We ran r2SCAN meta-GGA on rhombohedral Cl1 F6 Na3 Sn2 in R-3c, rhombohedral and found that its highest polar longitudinal frequency is 509 cm-1. When monoclinic Na1 O12 Sb3 Sr4 in P21/c, monoclinic is calculated with r2SCAN meta-GGA, the highest polar longitudinal frequency is 791 cm-1. When orthorhombic lithium oxide LiO3 in Imm2, orthorhombic is calculated with r2SCAN and HSE06, the highest polar longitudinal frequency is 1116 cm-1. We ran r2SCAN and r2SCAN+rVV10 on monoclinic Ba6 S1 Se3 Te2 in C2/m, monoclinic and found that its highest polar longitudinal frequency is 193 cm-1. We ran r2SCAN+U and HSE06 on Ca2VO3 in P-3m1 and found that its highest polar longitudinal frequency is 594 cm-1. When Zn2InGaO5 in P63/mmc is calculated with r2SCAN meta-GGA, the highest polar longitudinal frequency is 636 cm-1. When rhombohedral scandium hafnium vanadium oxide Sc2HfVO6 in R3, rhombohedral is calculated with r2SCAN+U and HSE06, the highest polar longitudinal frequency is 711 cm-1. We ran r2SCAN+rVV10 and PBEsol+U on Zn2MnTe3 in Cc and found that its highest polar longitudinal frequency is 212 cm-1. We ran r2SCAN meta-GGA on ZnSc2S4 in Fd-3m and found that its highest polar longitudinal frequency is 400 cm-1. When monoclinic barium magnesium oxide Ba2MgO3 in C2/c, monoclinic is calculated with r2SCAN meta-GGA, the highest polar longitudinal frequency is 682 cm-1. When hexagonal barium calcium sulfide BaCa3S4 in P63/mmc, hexagonal is calculated with r2SCAN and r2SCAN+rVV10, the highest polar longitudinal frequency is 337 cm-1. When Ba6BiP3 in P21/m is calculated with r2SCAN and r2SCAN+rVV10, the highest polar longitudinal frequency is 245 cm-1. When Sr3Cu2Fe2O5Se2 in I4/mmm is calculated with r2SCAN and PBEsol+U, the highest polar longitudinal frequency is 757 cm-1. We ran r2SCAN and r2SCAN+rVV10 on SrLaCuTe3 in Cmcm and found that its highest polar longitudinal frequency is 175 cm-1. We ran r2SCAN+rVV10 and PBEsol on tetragonal thallium gadolinium telluride Tl9GdTe6 in I4/m, tetragonal and found that its highest polar longitudinal frequency is 124 cm-1. When calcium-ferrite-type CaGa2O4 in Pnma is calculated with r2SCAN meta-GGA, the highest polar longitudinal frequency is 679 cm-1.